| Compound | Space group | Case | Method | Remark | Result |
|---|---|---|---|---|---|
| Ba2ZnZrSe5 | Cmc21, orthorhombic | - | r2SCAN+rVV10 | - | energy of formation -1.79 eV/atom |
| HZO | Pc, monoclinic | defect pair of Mg replacing Hf and Mg replacing Hf, ordered alloy phase | HSE | Mg_Hf–Mg_Hf(-4) can rearrange into a lower defect; Mg_Hf–Mg_Hf(-4) may not be converged | binding energy (positive if they attract) (Mg_Hf(-2) + Mg_Hf(-2) → Mg_Hf–Mg_Hf(-4)) -0.56 eV |
| Ti3Se4 | P63/m, hexagonal | u: 5.1, j: 0.64, double counting: fixed, bands: r2scan, kelvin: 600 | r2SCAN+DMFT at 600 K with U = 5.1 eV, J = 0.64 eV and a fixed double counting | - | magnetic ions' share of the states at the poorer edge of the gap by DMFT, taken as 0 if there is no gap or a wide band sets it 0.00 % |
| ZnIn2GeN4 | I-42m | (110) surface | r²SCAN | - | surface energy 1.66 J/m2 |
| YHf3Pd12 | P4/mmm, tetragonal | - | r²SCAN | - | absorption of a small sphere in water (400 to 700 nm) 6.5 μm²/μm³; absorption of a small sphere in water (700 to 1350 nm) 1.4 μm²/μm³ |
| AlNi | R-3m | - | r²SCAN | - | lowest optical phonon at the zone centre (negative if imaginary) 199.4 cm⁻¹ |
| Ta5Ge3 | I4/mcm, tetragonal | - | r2SCAN with the coupling to phonons | - | Sommerfeld coefficient γ in r2SCAN 10.31 mJ/(mol K²) |
| Cs4CrGeBr12 | R-3m | - | PBEsol+DMFT | - | largest lasting moment of a d shell in the paramagnet 2.804 μB; largest instantaneous moment of a d shell 3.095 μB |